AM05 predicts that Y6In2O (space group Fm-3m) has a unit cell volume of 880.8 Å³ and a number of atoms in the cell of 36.
PET-MAD-S 1.6 (machine-learned potential) gives Ta2WCN2 (space group #8) a unit cell volume of 128.9 Å³ and a number of formula units Z of 2.
PET-OMAD-S (machine-learned potential) predicts that zinc-blende SnC (space group F-43m) has a volume of the unit cell (8 atoms) of 127.5 Å³.
r2SCAN predicts that K2MnCrO4 (space group #82) has a conventional cell volume of 251.0 Å³ and a number of atoms in the cell of 16.
r2SCAN gives HfIrSi (space group P-62m) a conventional cell volume (Z = 3) of 140.8 Å³ and a volume per atom of 15.64 Å³.
SevenNet-l3i5 (machine-learned potential) gives CaCdCu4O6 (space group #11) a unit cell volume (24 atoms) of 303.4 Å³.
MACE-MPA-0 (machine-learned potential) predicts that Ir10CuPd (space group #187) has a cell volume V of 172.1 Å³ and a number of formula units Z of 1.
PBEsol predicts that Cd3SSe2 (space group Imm2) has a unit cell volume of 324.5 Å³ and a number of formula units Z of 2.
r2SCAN+U+rVV10 predicts that BeCo2O4 (space group Fd-3m) has a conventional cell volume (56 atoms) of 449.1 Å³.
PBEsol gives InAlN2 (space group #156) a unit-cell volume (4 atoms) of 51.62 Å³.
r2SCAN gives CsBe4P3 (space group #123) a unit cell volume of 136.9 Å³ and a number of formula units Z of 1.
r2SCAN gives Tb2HfN2S2 (space group #64) a unit cell volume of 491.4 Å³, a number of atoms in the cell of 28 and a volume per atom of 17.55 Å³.
r2SCAN predicts that Pr3P2Se (space group P-3m1) has a unit cell volume (Z = 1) of 161.2 Å³.
MACE-MPA-0 (machine-learned potential) gives CdZn3O4 (space group #6) a cell volume of 107.6 Å³ and a number of atoms in the cell of 8.
r2SCAN gives AlN (space group #216) a unit-cell volume (Z = 4) of 83.29 Å³.
PBE predicts that GeSb2Se2Te2 (space group I-4m2) has a conventional cell volume of 420.3 Å³ and a number of formula units Z of 2.
r2SCAN+rVV10 gives Ag8Hg7WSb8Se16 (space group #1) a volume of the conventional unit cell of 1085 Å³ and a number of atoms in the cell of 40.
LDA predicts that PbCuO2 (space group #129) has a cell volume (Z = 2) of 116.1 Å³.
PET-MAD-S 1.6 (machine-learned potential) predicts that CaLi4P2 (space group R-3m) has a unit cell volume (hexagonal axes, Z = 3) of 349.3 Å³.
r2SCAN+rVV10 gives ScMo (space group #129) a volume of the unit cell of 77.36 Å³ and a number of atoms in the cell of 4.
r2SCAN+rVV10 predicts that Li11Si6As5Te22 (space group #1) has a unit cell volume (Z = 1) of 1181 Å³.
PBEsol predicts that FeNi (space group #166) has a volume of the conventional unit cell (hexagonal axes, Z = 3) of 64.60 Å³.
r2SCAN gives Li7In2 (space group #164) a unit-cell volume of 165.8 Å³ and a number of atoms in the cell of 9.
r2SCAN gives Sc2PtAl3 (space group #194) a unit cell volume of 207.2 Å³ and a number of atoms in the cell of 12.
LDA gives Y2Sn3Si2 (space group #12) a volume of the conventional unit cell of 308.2 Å³ and a number of formula units Z of 2.
r2SCAN+rVV10 gives CsPaSe3 (space group Pnma) a volume of the conventional unit cell (20 atoms) of 686.6 Å³.
r2SCAN+rVV10 gives In2BrCl (space group #38) a unit cell volume of 237.9 Å³ and a number of atoms in the cell of 8.
PBEsol predicts that AlGaS2Se (space group #8) (remark: doubtful: it relaxed to a cell whose proportions differ from the given one's by over 8%) has a unit cell volume of 222.5 Å³ and a number of atoms in the cell of 10.
r2SCAN predicts that Ag3TeS3F (space group #160) has a unit-cell volume (hexagonal axes) of 567.7 Å³ and a number of atoms in the cell of 24.
r2SCAN predicts that TiMoB (space group #63) has a cell volume of 145.8 Å³ and a number of atoms in the cell of 12.
HSE06+D3(BJ) predicts that TaNb5C3Te6 (space group Cm) has a cell volume of 555.1 Å³ and a number of formula units Z of 2.
r2SCAN+U predicts that BaCrSiO4 (space group #31) has a unit-cell volume of 214.3 Å³ and a number of atoms in the cell of 14.